DFT results

Formula & Space group & Functional & Remark & Result \\
\hline
WTi2Se6 & C2/m & r2SCAN+rVV10 & - & cell volume 384.0 Å³; number of atoms in the cell 18; volume per atom 21.34 Å³ \\
Mg2Al2S3Te2 & P-3m1 & MACE-MPA-0+D3(BJ) (machine-learned potential) & - & volume of the unit cell 214.1 Å³; number of formula units Z 1 \\
HoPO4 & I41/amd & revPBE+D3 & - & unit-cell volume (24 atoms) 285.6 Å³; volume per atom 11.90 Å³ \\
Y2Sn2Se5 & P-3m1 & r2SCAN+rVV10 & - & unit cell volume 251.5 Å³; number of atoms in the cell 9; volume per atom 27.94 Å³ \\
YPd2Al3 & P6/mmm & r2SCAN & - & volume of the conventional unit cell (6 atoms) 105.1 Å³ \\
Co4AlFe3 & Im-3m & PET-OMat-S (machine-learned potential) & - & unit cell volume (Z = 2) 185.2 Å³; volume per atom 11.57 Å³ \\
Cs3BeHBr4 & C2/m & HSE06+D3 & - & volume of the conventional unit cell 1230 Å³; number of atoms in the cell 36 \\
Hf4MgN2O & P-6m2 & PBEsol & - & cell volume 113.1 Å³; number of formula units Z 1 \\
Rb2Mo6Se3S3 & P-6 & r2SCAN+rVV10 & - & cell volume V 320.0 Å³; number of formula units Z 1 \\
Ba2PbSiSe6 & C2 & PBEsol & - & conventional cell volume (20 atoms) 601.1 Å³ \\
Cd(OH)2 & Fdd2 & r2SCAN+D4 & - & cell volume (40 atoms) 367.6 Å³ \\
CeCoOSe2 & C2/m & r2SCAN & - & volume of the conventional unit cell (20 atoms) 350.6 Å³; volume per atom 17.53 Å³ \\
GaAl2Sb3 & P3m1 & PBE & - & unit-cell volume 181.6 Å³; number of atoms in the cell 6 \\
CsLiCdTe2 & I-4m2 & r2SCAN & - & unit-cell volume 344.5 Å³; number of formula units Z 2 \\
Ti7MoN8 & P4/mmm & r2SCAN & - & volume of the conventional unit cell 153.1 Å³; number of formula units Z 1; volume per atom 9.570 Å³ \\
BiInSe3 & R3m & PBE+D3(BJ) & - & volume of the unit cell (hexagonal axes, 15 atoms) 399.1 Å³ \\
Li3As (lithium arsenide) & Fm-3m & PBE & - & unit cell volume (16 atoms) 230.4 Å³ \\
InSeCl (indium selenide chloride) & P3m1 & LDA & doubtful: it relaxed to a cell whose proportions differ from the given one's by over 8% & cell volume V (3 atoms) 73.67 Å³ \\
RuCoZn6 & Pmm2 & HSE06 & - & cell volume V (8 atoms) 106.3 Å³; volume per atom 13.29 Å³ \\
MgCdSc3Ag & I4/mmm & PBEsol & - & unit cell volume 500.5 Å³; number of formula units Z 4 \\
BaNi2Ti2O7 & I4/mmm & r2SCAN+rVV10 & not the ground state & cell volume 265.0 Å³; number of atoms in the cell 24; volume per atom 11.04 Å³ \\
TiTa & Pmmn & PBE & - & conventional cell volume (Z = 2) 71.71 Å³ \\
BaPtBi & P213 & r2SCAN & - & cell volume V (12 atoms) 388.6 Å³ \\
Au5SbS4 & R3 & r2SCAN+rVV10 & - & volume of the conventional unit cell (hexagonal axes) 1582 Å³; number of formula units Z 6 \\